First-principles data

## PtI₂ (Cmce, No. 64)
HSEsol results
enthalpy of formation: -0.24 eV atom⁻¹
experiment: PtI2 (phase not stated): formation enthalpy = -17.15 kJ/mol (298 K)

## Bi₂Ge₃Te₆ (R3̄m, No. 166), mobile electrons
HSE06 + SOC results
thermoelectric power (TEP) at 600 K with doping of 1e+20 per cubic centimetre: -88 uV/K

## GaSrGe (P6̄m2, No. 187)
DFT-r2SCAN results
resistivity × MFP, worst axis: 34.5 ×10⁻¹⁶ Ω m²

## CdCu₂SiTe₂S₂ (Fmm2, No. 42), p-type conduction
r²SCAN + SOC results
remark: The undoped crystal's own electrons and holes change the coefficient by 10 μV/K or more up to 10¹⁸ per cm³ at 600 K and up to 10¹⁹ at 900 K, and the second set's often at heavier doping and lower temperature too. Those values, of which some even have their sign reversed, hang on the gap, and on giving electrons and holes the same relaxation time. r2SCAN usually makes a gap too narrow. HSE06 gives these bands a gap of 1.14 eV
peak thermoelectric power factor per relaxation time at 300 K: 20 ×10¹⁰ W/(m K² s)
peak thermoelectric power factor per relaxation time at 600 K: 43 ×10¹⁰ W/(m K² s)
peak thermoelectric power factor per relaxation time at 900 K: 58 ×10¹⁰ W/(m K² s)

## Pnma SrTa2O6(100) on P21/c Sr2B2O5(001)
r²SCAN+rVV10 results
ideal work of separation (W_sep): 1.48 J/m²
closest atomic contact across the interface: 2.24 Å
interface dipole: 1.96 eV

## Sr₈P₅H (I4̄, No. 82)
r²SCAN+rVV10 results
m_e* (DOS): 3.1 mₑ
CB effective density of states at 300 K: 1.4e+20 per cm³
spacing of the two lowest CBs: 0.22 eV
valence-band hole effective mass: 1.2 mₑ
hole density-of-states effective mass: 2.9 mₑ
effective density of states in the valence band at 300 K: 1.2e+20 per cm³

## TiZr₂Si₂ (P4/mbm, No. 127)
DFT-r2SCAN results
magnetization M: 0.00 Bohr magnetons per atom

## LaSrKCl₆ (P3̄1c, No. 163)
DFT-HSE06 results
calculated minimum direct band gap: 6.63 eV
calculated SOC-corrected band gap: 6.49 eV